Computed values

Formula; Symmetry; System; Functional; Result
GeW2O7; Pnma; -; r²SCAN+U+rVV10; "mass per unit volume 7.69 g cm⁻³; E_hull (compound itself excluded from the hull) 108 meV/atom"
CaAu2Al3; C2/m; -; DFT-r2SCAN; "interband contribution to ε_2 at 3 eV 13; interband contribution to ε_2 at 5 eV 4.9"
Ca2SiF8; C2/m; temp. 600 K; DFT-r2SCAN; "50% quantile of the κ_L-weighted phonon frequency distribution for a 100 nm grain size 87 cm-1; 90% quantile of the κ_L-weighted phonon frequency distribution for a 100 nm grain size 317 cm-1"
LiSr2CuP2; P-6m2; -; r²SCAN + spin-orbit coupling; "spin-splitting energy ΔE (VB) 0.00 meV; conduction band spin-splitting energy 4 meV"